formula	symmetry	method	result
InGa$_{2}$Al$_{3}$As$_{6}$	Cm, #8	DFT-PBEsol	unit cell volume 566.3 Å³; number of atoms in the cell 24; volume per atom 23.60 Å³
Li$_{3}$Ag$_{2}$F$_{6}$	P1, #1	DFT-r2SCAN	unit cell volume (Z = 1) 133.9 Å³; volume per atom 12.17 Å³
HfCoAs	Pnma, #62	DFT-PBEsol	volume of the unit cell 172.9 Å³; number of atoms in the cell 12
HfTi2VS8	P2	DFT-PBE	unit-cell volume 256.8 Å³; number of atoms in the cell 12; volume per atom 21.40 Å³
W2SeS3	P-6m2	r²SCAN+D4	unit cell volume 226.0 Å³; number of atoms in the cell 12; volume per atom 18.83 Å³
TiZr5N6	P4/mmm	DFT (LDA)	unit cell volume (Z = 1) 135.3 Å³
CuHg2InS4	Pmn21	r²SCAN+rVV10	conventional cell volume 371.4 Å³; number of atoms in the cell 16
Ba$_{2}$CoCuN	P4/mmm, #123	MS0	unit cell volume 113.8 Å³; number of formula units Z 1